[SOGGA] CsScCdS3 [#63]: unit cell volume (Z = 4) = 610.4 Å³
[r2SCAN meta-GGA] La5As4P [#166]: volume of the unit cell (hexagonal axes) = 881.5 Å³, number of atoms in the cell = 30
[PBE+D3] trigonal Te [P3121]: unit cell volume (3 atoms) = 99.35 Å³
[SCAN+rVV10] Rb2Li2CaZnSe4 [#21]: volume of the conventional unit cell = 539.5 Å³, number of formula units Z = 2
[PET-OMATPES (a learned potential that was trained on r2SCAN), at its own relaxed structure and not DFT's] Cr3C2 [Pnma]: cell volume V (Z = 4) = 172.8 Å³
[r2SCAN+U] Mn3PaO6 [#1]: conventional cell volume (Z = 1) = 123.8 Å³
[PET-MAD-S 1.6 (machine-learned potential)] delafossite PdCoO2 [#166]: conventional cell volume (hexagonal axes, Z = 3) = 122.9 Å³, volume per atom = 10.24 Å³
[MACE-MPA-0 (machine-learned potential)] CdMg2Sb2 [#164]: cell volume V (Z = 1) = 139.6 Å³, volume per atom = 27.92 Å³
[r2SCAN meta-GGA] Al2In2P3As [#156]: unit cell volume = 189.4 Å³, number of atoms in the cell = 8, volume per atom = 23.67 Å³
[r2SCAN meta-GGA] IrPtGa2 [#123]: unit-cell volume = 57.24 Å³, number of atoms in the cell = 4, volume per atom = 14.31 Å³
[TM] LuY2Cu [#123]: volume of the unit cell (Z = 1) = 101.3 Å³
[r2SCAN meta-GGA] YScNi2Sb2 [#6]: cell volume V = 478.8 Å³, number of formula units Z = 4
[PBE+U] CsRb2Ni3F9 [#166]: volume of the unit cell (hexagonal axes) = 719.1 Å³, number of atoms in the cell = 45, volume per atom = 15.98 Å³
[DFT (PBEsol)] TaSbO5 [#107]: volume of the unit cell (14 atoms) = 263.1 Å³, volume per atom = 18.79 Å³
[HSE06 hybrid DFT] Fe3SiO [#63]: volume of the unit cell (20 atoms) = 236.5 Å³
[r2SCAN+rVV10] CsRb2InI4 [#10]: cell volume (8 atoms) = 390.3 Å³, volume per atom = 48.79 Å³